| Compound | Symmetry | Method | Cell volume (16 atoms) [Å³] |
|---|---|---|---|
| ordered Cd0.5Hg0.5S | Pna21 | hybrid DFT (HSE06) | 411.8 |